At the r2SCAN meta-GGA level, Y3RhPt2 intermetallic (Cmmm, orthorhombic) shows a Drude plasma frequency of 5.94 eV, a Fermi-surface rms average of vF of 7.75 ×10⁵ m/s, an electrical resistivity times electron MFP of 11.0 ×10⁻¹⁶ Ω m², a lowest plasma frequency ωp of 5.88 eV, a largest principal plasma frequency of 5.98 eV and a resistivity–mean free path product along the best axis of 10.8 ×10⁻¹⁶ Ω m². At the r2SCAN meta-GGA level, ScAg2Au intermetallic (I-4m2, tetragonal) shows a mean atoms-in-molecules (AIM) basin volume for Sc of 10.9 Å^3, a mean atoms-in-molecules (AIM) basin volume for Ag of 18.9 Å^3 and a mean atoms-in-molecules (AIM) basin volume for Au of 23.3 Å^3. According to DFT (PBEsol), Pt5PdCu4 intermetallic (P4/mmm, tetragonal) has a frequency of the lowest Γ-point optical mode (negative values denote imaginary frequencies) of 41.59 cm-1. At the r²SCAN with HSE06 band edges level, Al_Zn in Zn3Mg2SeS4 (I-4m2, tetragonal) (Wyckoff position 2a at (0, 0, 0), chemical potentials most favourable to the defect) shows a charge-state +1 formation energy (EF at the VB maximum) of -2.22 eV, a charge-state 0 formation energy (EF at the VB maximum) of 1.26 eV and a charge-state -1 formation energy (EF at the VB maximum) of 5.28 eV. At the DFT (PBE) level, the cesium yttrium zinc selenide CsYZnSe3 (Cmcm, orthorhombic) shows a formation enthalpy of -1.44 eV atom⁻¹. At the DFT (PBEsol) level, the francium rubidium iodide FrRb3I4 (Cmmm, orthorhombic) (at the lattice parameters of FrK3I4) shows a frequency of the lowest Γ-point optical mode (negative values denote imaginary frequencies) of 15.63 cm-1, a ⟨ε∞⟩ of 3.048 and a polarization-averaged long-wavelength refractive index of 1.746. According to r²SCAN+rVV10 with HSE06 band edges, a film of LiI(111) on YOF(0001) has a VBO (LiI relative to YOF) of 2.07 eV and a CBO (LiI relative to YOF) of 0.378 eV. According to r²SCAN+SOC, Ba2AlTe4 (P21/m) (remark: The undoped crystal's own electrons and holes change the coefficient by 10 μV/K or more up to 10²⁰ per cm³ at 300 K, up to 10²¹ at 600 K and up to 10²¹ at 900 K, and the second set's often at heavier doping and lower temperature too. Those values, of which some even have their sign reversed, hang on the overlap, and on giving electrons and holes the same relaxation time. r2SCAN can close a real gap. HSE06 gives these bands no gap) has an undoped thermopower at room temperature with ∇T along the direction of best electrical conduction of -12 μV K⁻¹, an undoped thermopower at 600 K with ∇T along the direction of best electrical conduction of 0 μV K⁻¹, an undoped thermopower at 900 K with ∇T along the direction of best electrical conduction of 0 μV K⁻¹, a Seebeck coeff. (intrinsic, 2nd most conductive direction, 300 K) of -14 μV K⁻¹, a Seebeck coeff. (intrinsic, 2nd most conductive direction, 600 K) of 6 μV K⁻¹ and a Seebeck coeff. (intrinsic, 2nd most conductive direction, 900 K) of 15 μV K⁻¹. At the optPBE-vdW level, a (110)-oriented surface of ZrAu2Al intermetallic (Fm-3m, cubic) (t_film = 9.3 Å) shows a D(E) averaged from about 0.2 eV below to about 0.2 eV above EF of 0.677 states/eV per atom. At the r2SCAN meta-GGA level, the hafnium titanium nitride HfTiN (P3m1, trigonal) shows a formation enthalpy of -1.35 eV atom⁻¹. At the r2SCAN meta-GGA level, the magnesium silver germanide Mg2AgGe (P4/mmm, tetragonal) shows a formation enthalpy of -0.12 eV atom⁻¹. According to r²SCAN shifted to the HSE06 gap, Gd2CN3Br (Cmmm, orthorhombic) has an index of refraction along a at a wavelength of 589 nm of 2.31, an index of refraction along b at a wavelength of 589 nm of 2.41 and a nc(589 nm) of 2.26.